Calculated properties

formula  space group  system  method  result
cubic Sr<sub>2</sub>Ca<sub>6</sub>IrPd  Fm-3m, no. 225  -  DFT (r2SCAN)  net spin moment (with spin-orbit coupling) 1.37 μB per formula unit
Y2SiO5  P21/c  Mg on Y's site, site 4e at 0.03 0.13 0.23  DD-RSH-CAM  transition level above valence band (+2/+1) 1.89 eV; transition level below conduction band (+2/+1) 6.28 eV; transition level above valence band (+1/-1) 2.19 eV; transition level below conduction band (+1/-1) 5.99 eV
monoclinic WRh<sub>2</sub>Pt<sub>4</sub>  C2/m, no. 12  -  DFT (r2SCAN)  nearest neighbours (Rh–Rh) 2.66 Å; nearest neighbours (Rh–Pt) 2.67 Å; nearest neighbours (W–Rh) 2.71 Å; nearest neighbours (Pt–Pt) 2.72 Å
rhombohedral Sr<sub>2</sub>LaSbO<sub>6</sub>  R-3, no. 148  -  DFT (r2SCAN)  field gradient Vzz (O) 6.56 ×10²¹ V/m²; field gradient's asymmetry (O) 0.36; quadrupole coupling size (O) 4.06 MHz; highest NQR line (O) 1.19 MHz